r²SCAN+rVV10 predicts that Ga4Sb3As (P-43m) (remark: without LO-TO splitting) has a highest-frequency Γ mode without LO–TO splitting of 237 cm-1.
r²SCAN predicts that Sr3BiO6 (R-3) (remark: without LO-TO splitting) has a highest-frequency Γ mode without LO–TO splitting of 572 cm-1.
SevenNet-l3i5 (machine-learned potential) gives CrRh3 (Pm-3m) (remark: without LO-TO splitting) a highest-frequency Γ mode without LO–TO splitting of 239 cm-1.
r²SCAN predicts that chalcopyrite silver aluminum sulfide (under biaxial strain of +2.4% in the (110) plane) (remark: without LO-TO splitting) has a highest-frequency Γ mode without LO–TO splitting of 428 cm-1.